Computed values

Q: What does MACE-MPA-0 (machine-learned potential) give for NbRuCa2O6 (I4/m)?
A: The volume of the unit cell is 246.3 Å³ and the number of atoms in the cell is 20.

Task: estimate the DFT-PBEsol result for Fe2USi2 (I4/mmm).
Answer: volume of the unit cell 139.5 Å³ and number of formula units Z 2

Q: What does DFT (r2SCAN) give for M'-LuTaO4 (P2/c)?
A: The volume of the unit cell (12 atoms) is 143.5 Å³.

Q: What does DFT-PBEsol give for In3BAs4 (Imm2)?
A: The volume of the unit cell is 400.7 Å³, the number of formula units Z is 2 and the volume per atom is 25.04 Å³.

Task: estimate the DFT-PBEsol result for YAlPAs (P3m1).
Answer: volume of the unit cell (Z = 2) 211.1 Å³ and volume per atom 26.39 Å³

Task: estimate the r2SCAN+rVV10 result for Sc2NaI6 (P-31c).
Answer: volume of the unit cell 659.7 Å³ and number of atoms in the cell 18

Q: What does rev-vdW-DF2 give for SnHf4Se5Te5 (P3m1)?
A: The volume of the unit cell (Z = 1) is 417.1 Å³ and the volume per atom is 27.80 Å³.

Q: What does MACE-MPA-0 (machine-learned potential) give for LiNaCs2SiO4 (P1)?
A: The volume of the unit cell (Z = 2) is 326.9 Å³.

Task: estimate the DFT (r2SCAN) result for PbTi2 (Cmcm).
Answer: volume of the unit cell (Z = 4) 228.6 Å³

Q: What does rev-vdW-DF2 give for KHCl2 (P21/m)?
A: The volume of the unit cell (8 atoms) is 202.0 Å³ and the volume per atom is 25.25 Å³.

Q: What does DFT-PBEsol give for Al3Ga2Ag (C2/m)?
A: The volume of the unit cell is 398.6 Å³, the number of formula units Z is 4 and the volume per atom is 16.61 Å³.

Task: estimate the DFT-PBEsol result for ZnSr2N2O8 (C2/m).
Answer: volume of the unit cell 335.6 Å³, number of formula units Z 2 and volume per atom 12.91 Å³

Q: What does DFT-PBEsol give for WPbF6 (R-3)?
A: The volume of the unit cell (hexagonal axes, Z = 3) is 423.0 Å³.

Task: estimate the PBE+U result for Na2Mn2As3O11 (C2).
Answer: volume of the unit cell (36 atoms) 524.5 Å³

Q: What does GFN1-xTB (tight binding) give for hexagonal-diamond Ge (P63/mmc)?
A: The volume of the unit cell (4 atoms) is 97.37 Å³.

Task: estimate the SG4 result for ordered Ga0.2Al0.8N (Imm2).
Answer: volume of the unit cell (20 atoms) 211.7 Å³ and volume per atom 10.59 Å³

Q: What does r2SCAN+U give for K2Cr3Cl2F6 (P21/c)?
A: The volume of the unit cell is 459.2 Å³ and the number of formula units Z is 2.

Q: What does hybrid DFT (HSE06) give for GaAlZn2Ag2S6 (P1)?
A: The volume of the unit cell is 252.7 Å³, the number of formula units Z is 1 and the volume per atom is 21.06 Å³.

Q: What does rev-vdW-DF2 give for Ti2NaCl6 (P-31m)?
A: The volume of the unit cell is 205.6 Å³ and the number of formula units Z is 1.

Task: estimate the r2SCAN+U result for VGa2O4 (Imma).
Answer: volume of the unit cell (28 atoms) 292.3 Å³ and volume per atom 10.44 Å³

Q: What does hybrid DFT (HSE06) give for CuCrTe4 (P2/m)?
A: The volume of the unit cell (Z = 1) is 162.1 Å³.

Task: estimate the DFT-PBEsol result for NiTiGe (Pnma).
Answer: volume of the unit cell (12 atoms) 162.2 Å³

Task: estimate the DFT-PBEsol result for CaSTe4 (Cmcm).
Answer: volume of the unit cell (24 atoms) 815.1 Å³

Task: estimate the DFT (r2SCAN) result for Ti5W3In2 (P4/mmm).
Answer: volume of the unit cell 173.6 Å³ and number of formula units Z 1

Task: estimate the MACE-MPA-0 (machine-learned potential) result for Cu3Hg2S3Te2 (R3m).
Answer: volume of the unit cell (hexagonal axes, Z = 3) 718.3 Å³

Task: estimate the SCAN result for A15 Mo3Ge.
Answer: volume of the unit cell (8 atoms) 119.0 Å³ and volume per atom 14.88 Å³

Q: What does SevenNet-0 (machine-learned potential) give for MgTaRh2 (P4/mmm) (remark: doubtful: it relaxed to a cell whose proportions differ from the given one's by over 8%)?
A: The volume of the unit cell is 64.93 Å³, the number of formula units Z is 1 and the volume per atom is 16.23 Å³.

Task: estimate the DFT (r2SCAN) result for Mg4TeSeS10 (P-1).
Answer: volume of the unit cell 340.0 Å³ and number of formula units Z 1

Task: estimate the PET-OMat-S (machine-learned potential) result for MoW2O9 (Cmmm).
Answer: volume of the unit cell 371.9 Å³ and number of formula units Z 2

Task: estimate the r2SCAN+rVV10 result for Bi2GaSr (P4/nmm).
Answer: volume of the unit cell 242.2 Å³, number of atoms in the cell 8 and volume per atom 30.28 Å³

Q: What does r2SCAN+rVV10 give for SiO(SeO3) (Pna21)?
A: The volume of the unit cell (Z = 4) is 346.8 Å³.

Q: What does r2SCAN+U give for FeRb2I2Br2 (P21212)?
A: The volume of the unit cell (Z = 2) is 693.7 Å³ and the volume per atom is 49.55 Å³.